r²SCAN with HSE06 band edges run on SrGeTeO₆ [P312], vacant germanium site finished: unpaired-electron count n_unp at a net charge of -4 = 0.00
r²SCAN with HSE06 band edges run on HgCdO₂ [C2/m], vacant oxygen site (remark: further charges may be stable; The perfect crystal gains by a distortion that a defect or a carrier set off in another calculation, so it is probably unstable at 0 K, and these numbers are for the undistorted form) finished: unpaired-electron count n_unp at a net charge of +1 = 1, unpaired-electron count n_unp at a net charge of 0 = 0.00
r²SCAN with HSE06 band edges run on Ca₂Al₂Sn₂O₉ [Pbcn], gallium substituting for tin finished: unpaired-electron count n_unp at a net charge of +2 = 1, unpaired-electron count n_unp at a net charge of +1 = 0.00, unpaired-electron count n_unp at a net charge of 0 = 1, unpaired-electron count n_unp at a net charge of -1 = 0.00
r²SCAN with HSE06 band edges run on calcium hydroxychloride [P6₃mc], manganese substituting for calcium finished: unpaired-electron count n_unp at a net charge of +2 = 3, unpaired-electron count n_unp at a net charge of +1 = 4, unpaired-electron count n_unp at a net charge of 0 = 5, unpaired-electron count n_unp at a net charge of -3 = 4
r²SCAN with HSE06 band edges run on rutile titanium dioxide, silicon substituting for titanium finished: unpaired-electron count n_unp at a net charge of +2 = 0.00, unpaired-electron count n_unp at a net charge of +1 = 1, unpaired-electron count n_unp at a net charge of 0 = 0.00
r²SCAN+rVV10 with HSE06 band edges run on SbAsTeSe2 [R3m], Sn on As's site finished: unpaired-electron count n_unp at a net charge of 0 = 1, unpaired-electron count n_unp at a net charge of -1 = 0.00
r²SCAN with HSE06 band edges run on Na2BeSiO4 [P21/c], Al on Si's site (remark: further charges may be stable) finished: unpaired-electron count n_unp at a net charge of 0 = 1, unpaired-electron count n_unp at a net charge of -1 = 0.00
r²SCAN with HSE06 band edges run on ScAlTeO₆ [P3̄1c], magnesium substituting for scandium (remark: further charges may be stable) finished: unpaired-electron count n_unp at a net charge of 0 = 1, unpaired-electron count n_unp at a net charge of -1 = 0.00
r²SCAN with HSE06 band edges run on 21R-silicon carbide [R3m], aluminum substituting for silicon, site 3a at 0 0 0.24 (remark: further charges may be stable) finished: unpaired-electron count n_unp at a net charge of 0 = 1, unpaired-electron count n_unp at a net charge of -1 = 0.00
r²SCAN with HSE06 band edges run on ScGa₃N₄ [Cm], gallium antisite on the nitrogen site, site 2a at 0.31 0 0.3 (remark: further charges may be stable) finished: unpaired-electron count n_unp at a net charge of -2 = 0.00
r²SCAN with HSE06 band edges run on CdBeSe₂ [Pna2₁], lithium substituting for beryllium (remark: further charges may be stable) finished: unpaired-electron count n_unp at a net charge of 0 = 1, unpaired-electron count n_unp at a net charge of -1 = 0.00
r²SCAN with HSE06 band edges run on tetragonal zircon bismuth vanadate [I4₁/amd], molybdenum substituting for vanadium (remark: further charges may be stable) finished: unpaired-electron count n_unp at a net charge of +1 = 0.00, unpaired-electron count n_unp at a net charge of 0 = 1
r²SCAN with HSE06 band edges run on Ga2Si2O7 [P21/c], P on Si's site finished: unpaired-electron count n_unp at a net charge of +1 = 0.00, unpaired-electron count n_unp at a net charge of 0 = 1, unpaired-electron count n_unp at a net charge of -1 = 0.00
r²SCAN with HSE06 band edges run on ZnIn₂SnP₄ [I4̄2m], iron substituting for tin finished: unpaired-electron count n_unp at a net charge of 0 = 4, unpaired-electron count n_unp at a net charge of -1 = 5, unpaired-electron count n_unp at a net charge of -2 = 4
r²SCAN with HSE06 band edges run on Tm₃B₅O₁₂ [Pmna], oxygen self-interstitial finished: unpaired-electron count n_unp at a net charge of +2 = 0.00, unpaired-electron count n_unp at a net charge of +1 = 1, unpaired-electron count n_unp at a net charge of 0 = 0.00, unpaired-electron count n_unp at a net charge of -1 = 1, unpaired-electron count n_unp at a net charge of -2 = 0.00
r²SCAN+rVV10 with HSE06 band edges run on aluminum antimonide, silicon substituting for aluminum finished: unpaired-electron count n_unp at a net charge of +1 = 0.00, unpaired-electron count n_unp at a net charge of 0 = 1, unpaired-electron count n_unp at a net charge of -1 = 0.00
r²SCAN+rVV10 with HSE06 band edges run on BaYCuTe2Se [Cmcm], Te vacancy (remark: further charges may be stable) finished: unpaired-electron count n_unp at a net charge of +2 = 0.00, unpaired-electron count n_unp at a net charge of +1 = 1, unpaired-electron count n_unp at a net charge of 0 = 0.00
r²SCAN with HSE06 band edges run on Cu2MgO4 [I41/a], O vacancy (remark: further charges may be stable) finished: unpaired-electron count n_unp at a net charge of +2 = 0.00, unpaired-electron count n_unp at a net charge of +1 = 1, unpaired-electron count n_unp at a net charge of 0 = 0.00
r²SCAN with HSE06 band edges run on CuCdGaS₃ [Cm], magnesium substituting for gallium finished: unpaired-electron count n_unp at a net charge of 0 = 1, unpaired-electron count n_unp at a net charge of -1 = 0.00
r²SCAN with HSE06 band edges run on NaZnP [P4/nmm], zinc antisite on the phosphorus site finished: unpaired-electron count n_unp at a net charge of +2 = 1, unpaired-electron count n_unp at a net charge of 0 = 1, unpaired-electron count n_unp at a net charge of -2 = 1, unpaired-electron count n_unp at a net charge of -3 = 0.00
r²SCAN with HSE06 band edges run on CaGaO(BO3) [Ccc2], Si on Ga's site finished: unpaired-electron count n_unp at a net charge of +1 = 0.00, unpaired-electron count n_unp at a net charge of 0 = 1, unpaired-electron count n_unp at a net charge of -1 = 0.00
r²SCAN with HSE06 band edges run on YAlTeO6 [P-31c], Cr on Te's site (remark: further charges may be stable) finished: unpaired-electron count n_unp at a net charge of +1 = 1, unpaired-electron count n_unp at a net charge of 0 = 0.00, unpaired-electron count n_unp at a net charge of -1 = 1, unpaired-electron count n_unp at a net charge of -2 = 2, unpaired-electron count n_unp at a net charge of -3 = 3
r²SCAN with HSE06 band edges run on PtS [P42/m], V on Pt's site, site 2c at 0 0.5 0 (remark: further charges may be stable) finished: unpaired-electron count n_unp at a net charge of +1 = 2
r²SCAN with HSE06 band edges run on SrMgSbF [P4/nmm], F vacancy finished: unpaired-electron count n_unp at a net charge of +1 = 0.00, unpaired-electron count n_unp at a net charge of 0 = 1